Computed values

* Tl2GeCl2F4 (C2/m): r2SCAN+rVV10 NN Ge–F separation 1.80 Å, NN Ge–Cl separation 2.31 Å, NN Tl–F separation 2.96 Å
* NbMnP (P-62m): DFT-r2SCAN NN Mn–P separation 2.36 Å, NN Nb–P separation 2.60 Å
* La2Ru2Zn2C (C2/m): DFT-r2SCAN NN Ru–C separation 1.87 Å, NN Ru–Zn separation 2.57 Å, NN La–C separation 2.76 Å
* Mn3Pd12Ag (P4/mmm): DFT-r2SCAN NN Mn–Pd separation 2.74 Å, minimum Pd–Pd interatomic distance 2.75 Å, NN Pd–Ag separation 2.77 Å
* Mg3Rh3Zn (Cmmm): DFT-r2SCAN NN Rh–Zn separation 2.56 Å, NN Mg–Rh separation 2.63 Å
* Zr2Ni3CuGa2 (P3m1): DFT-r2SCAN NN Ni–Ga separation 2.42 Å, NN Cu–Ga separation 2.50 Å, NN Zr–Ni separation 2.62 Å
* LaPS (Pnma): DFT-r2SCAN minimum P–P interatomic distance 2.38 Å, NN La–S separation 2.89 Å
* SrCrN3 (Cmcm): DFT-r2SCAN minimum N–N interatomic distance 1.29 Å, NN Cr–N separation 1.77 Å, NN Sr–N separation 2.65 Å
* C16H14INS (P-1): r2SCAN+rVV10 NN C–H separation 1.08 Å, minimum C–C interatomic distance 1.36 Å, NN C–N separation 1.36 Å, NN C–S separation 1.70 Å, NN H–I separation 2.89 Å
* CsCmTe2 (P63/mmc): r2SCAN+rVV10 dNN(Cm–Te) 3.15 Å, NN Cs–Te separation 3.78 Å
* Na2Y2HfSe6 (C2/m): r2SCAN+rVV10 NN Hf–Se separation 2.69 Å, NN Y–Se separation 2.84 Å, NN Na–Se separation 2.96 Å
* molybdic oxide (Cmcm): r2SCAN+rVV10 NN Mo–O separation 1.66 Å
* Na4HoSc3Se8 (R-3m): DFT-r2SCAN NN Sc–Se separation 2.74 Å, NN Ho–Se separation 2.82 Å, NN Na–Se separation 2.93 Å
* YbPdBi (F-43m): r2SCAN+rVV10 NN Pd–Bi separation 2.88 Å, NN Yb–Pd separation 2.88 Å
* YAg2Zn5 (Immm): DFT-r2SCAN NN Ag–Zn separation 2.57 Å, NN Y–Ag separation 3.18 Å
* Ba4Sr2Ca3 (C2/m): DFT-r2SCAN NN Sr–Ca separation 4.03 Å, NN Ba–Ca separation 4.08 Å
* NaBaTaSe4 (P21/m): r2SCAN+rVV10 NN Ta–Se separation 2.36 Å, NN Na–Se separation 3.08 Å, NN Ba–Se separation 3.22 Å
* Y3FeAl3Si2 (P-62m): DFT-r2SCAN NN Fe–Al separation 2.62 Å, NN Al–Si separation 2.73 Å, NN Y–Fe separation 2.84 Å
* Hf2Co5ZnB2 (P4/mbm): DFT-r2SCAN NN Co–B separation 2.08 Å, NN Hf–B separation 2.49 Å, NN Co–Zn separation 2.52 Å
* Cs2PbTeSe (P21/m): r2SCAN+rVV10 NN Pb–Se separation 2.67 Å, NN Pb–Te separation 3.12 Å, NN Cs–Se separation 3.50 Å
* K2Pb3Br8 (C2/m): r2SCAN+rVV10 NN Pb–Br separation 2.95 Å, NN K–Br separation 3.24 Å
* Co2Rh4Pt3 (C2/m): DFT-r2SCAN NN Co–Pt separation 2.59 Å, NN Co–Rh separation 2.61 Å, NN Rh–Pt separation 2.66 Å
* WTeSe (P-3m1): r2SCAN+rVV10 NN W–Se separation 2.55 Å, NN W–Te separation 2.70 Å
* Ti3Rh4Cu (R-3m): DFT-r2SCAN NN Ti–Rh separation 2.53 Å, NN Rh–Cu separation 2.68 Å